Calculated properties

PET-MAD-S 1.6+D3(BJ) (machine-learned potential) gives RaF2 [Fm-3m] a unit-cell volume (12 atoms) of 267.8 Å³.

DFT (r2SCAN) gives AlTi4W5 [P4/mmm] a unit-cell volume (Z = 1) of 157.4 Å³ and a volume per atom of 15.74 Å³.

DFT (r2SCAN) gives LiBaF3 [Pm-3m] a unit-cell volume (5 atoms) of 62.80 Å³.

DFT (r2SCAN) gives Ca2PtAg [P21/m] a unit-cell volume of 195.0 Å³, a number of atoms in the cell of 8 and a volume per atom of 24.38 Å³.

DFT (r2SCAN) predicts that Na2Ba2(O2)3 [C2/m] has a unit-cell volume of 305.4 Å³ and a number of atoms in the cell of 20.

hybrid DFT (HSE06) gives VCo3 [Pm-3m] a unit-cell volume of 41.35 Å³, a number of atoms in the cell of 4 and a volume per atom of 10.34 Å³.

DFT (PBEsol) gives KAgMgSeS [P-1] a unit-cell volume of 258.0 Å³ and a number of formula units Z of 2.

MACE-MPA-0 (machine-learned potential) gives BaCaHf2O6 [P4/mmm] a unit-cell volume of 143.2 Å³, a number of formula units Z of 1 and a volume per atom of 14.32 Å³.

DFT (r2SCAN) predicts that TiVGe2Si2 [C2] has a unit-cell volume (12 atoms) of 169.8 Å³ and a volume per atom of 14.15 Å³.

SevenNet-l3i5 (machine-learned potential) gives NaBSiS4 [I-4] a unit-cell volume of 285.8 Å³ and a number of formula units Z of 2.

DFT (PBEsol) gives NiIn3AuAg [I4/mmm] a unit-cell volume (Z = 4) of 444.3 Å³ and a volume per atom of 18.51 Å³.

DFT (PBE) gives Fe2OS [C2/m] a unit-cell volume of 98.07 Å³ and a number of atoms in the cell of 8.